Calculations on O2PdRa (space group Cmcm, no. 63) with r2SCAN yield a density of 7.47 g/cc, an energy above the convex hull of competing phases of 9 meV atom⁻¹ and a crystal binding energy relative to isolated atoms of 4.52 eV/atom.

With r2SCAN, we obtain for Co2HfZn (space group Fm-3m, no. 225) a density of 11.07 g/cc, an energy above the convex hull of competing phases of -8 meV atom⁻¹, a crystal binding energy relative to isolated atoms of 4.57 eV/atom and a N(EF) of 0.43 per eV per atom.

Calculations on B9Gd (space group P-3m1, no. 164) with r2SCAN yield a density of 4.05 g/cc, an energy above the convex hull of competing phases of 15 meV atom⁻¹, a crystal binding energy relative to isolated atoms of 6.30 eV/atom and a N(EF) of 0.05 per eV per atom.

With r2SCAN+rVV10, we obtain for Y4Zr3O12 (space group P-1) a density of 5.46 g/cc, an energy above the convex hull of competing phases of -11 meV atom⁻¹ and a crystal binding energy relative to isolated atoms of 7.56 eV/atom.

Calculations on RbTl2SbF6 (space group P1) with r2SCAN+rVV10 yield a density of 6.12 g/cc and a crystal binding energy relative to isolated atoms of 3.75 eV/atom.

Calculations on Al2BH12Li3 (space group P2_1, no. 4) with r2SCAN yield a density of 0.73 g/cc, an energy above the convex hull of competing phases of 35 meV atom⁻¹ and a crystal binding energy relative to isolated atoms of 2.80 eV/atom.

With r2SCAN+D4, we obtain for (C6H8O4)(Br2) (space group P-1, no. 2) a density of 2.10 g/cc.

Calculations on Ir4LaSc (space group F-43m, no. 216) with r2SCAN yield a density of 14.71 g/cc, a crystal binding energy relative to isolated atoms of 6.80 eV/atom and a N(EF) of 0.47 per eV per atom.

Calculations on α-dilithium oxide with r2SCAN yield a density of 2.08 g/cc, an energy above the convex hull of competing phases of -734 meV atom⁻¹ and a crystal binding energy relative to isolated atoms of 3.98 eV/atom. In experiments on Li2O (Fm-3m), the density is 2.013 g/cm³ (given as specific gravity) and the cohesive energy is 279.5 kcal/mol (antifluorite).

With r2SCAN+rVV10, we obtain for Cl3CsCu2 (space group Cmcm, no. 63) a density of 4.11 g/cc and a crystal binding energy relative to isolated atoms of 3.37 eV/atom.

Calculations on antiperovskite CCdNi3 (space group Pm-3m, no. 221) with r2SCAN yield a density of 8.92 g/cc, an energy above the convex hull of competing phases of 27 meV atom⁻¹, a crystal binding energy relative to isolated atoms of 4.51 eV/atom and a N(EF) of 0.88 per eV per atom.

With r2SCAN, we obtain for cubic indium monophosphide (space group F-43m, no. 216) a density of 4.70 g/cc, an energy above the convex hull of competing phases of -281 meV atom⁻¹ and a crystal binding energy relative to isolated atoms of 3.27 eV/atom. Measurements on InP (F-43m) find a density of 4.787 g/cm³ (300 K) and a cohesive energy of 3.48 eV per atom.